Computed values

[r2SCAN+rVV10] Cd3Ta6O11 (space group P-3m1): unit-cell volume (20 atoms) = 256.4 Å³, volume per atom = 12.82 Å³
[TM] Ag2HgI4 (space group P-42m): unit-cell volume = 254.4 Å³, number of formula units Z = 1, volume per atom = 36.35 Å³
[MACE-MPA-0 (machine-learned potential)] Rh4Cu (space group I4/mmm): unit-cell volume (Z = 2) = 137.4 Å³
[non-SCC DFTB (tight binding)] SiO2 (space group Cc): unit-cell volume = 343.4 Å³, number of atoms in the cell = 24
[PET-OMat-S (machine-learned potential)] AcKSe2 (space group R-3m): unit-cell volume (hexagonal axes) = 422.5 Å³, number of atoms in the cell = 12
[r²SCAN] Sr2RhTeO6 (space group C2/m): unit-cell volume (Z = 2) = 276.0 Å³
[r2SCANh] rock-salt CsF (space group Fm-3m): unit-cell volume = 216.1 Å³, number of atoms in the cell = 8
[r²SCAN] Mg3RhAl3Ge2 (space group P-62m): unit-cell volume = 155.9 Å³, number of atoms in the cell = 9
[r²SCAN] MgPd5Al2 (space group I4/mmm): unit-cell volume (Z = 2) = 235.6 Å³
[r²SCAN] Ca2Cu7 (space group R-3m): unit-cell volume (hexagonal axes) = 833.8 Å³, number of formula units Z = 6, volume per atom = 15.44 Å³
[vdW-DF2] Ba2C (space group P4/nmm): unit-cell volume = 299.2 Å³, number of atoms in the cell = 6
[PET-OMat-S+D3(BJ) (machine-learned potential)] MgSiO3 perovskite: unit-cell volume = 164.3 Å³, number of atoms in the cell = 20
[r²SCAN] CaLa3Pt2Si2 (space group P-1): unit-cell volume = 409.5 Å³, number of formula units Z = 2
[GGA-PBEsol] TiGeSb (space group P4/nmm): unit-cell volume = 110.0 Å³, number of formula units Z = 2
[r²SCAN] Tb2O2S (space group P-3m1): unit-cell volume = 83.25 Å³, number of formula units Z = 1
[r²SCAN] MgRh2Zn (space group Fm-3m): unit-cell volume = 222.9 Å³, number of atoms in the cell = 16
[r2SCAN+rVV10] Hg4AsCl4 (space group C2/m): unit-cell volume = 966.2 Å³, number of atoms in the cell = 36, volume per atom = 26.84 Å³
[GGA-PBE] KRbSn2O3 (space group R-3m): unit-cell volume (hexagonal axes) = 497.7 Å³, number of atoms in the cell = 21, volume per atom = 23.70 Å³
[r²SCAN] Y2NiZnSi2 (space group Pmm2): unit-cell volume = 113.7 Å³, number of atoms in the cell = 6, volume per atom = 18.95 Å³
[SOGGA] AgGeP (space group R3m): unit-cell volume (hexagonal axes, 9 atoms) = 191.7 Å³
[rVV10] CuZnBi (space group Cmcm): unit-cell volume = 252.7 Å³, number of atoms in the cell = 12
[GGA-PBE] rock-salt ZrC: unit-cell volume (Z = 4) = 104.0 Å³
[r²SCAN] MnAu6Zn (space group P4/mbm): unit-cell volume = 538.2 Å³, number of formula units Z = 4
[GGA-PBEsol] Mn3Sn (space group P63/mmc): unit-cell volume = 105.9 Å³, number of atoms in the cell = 8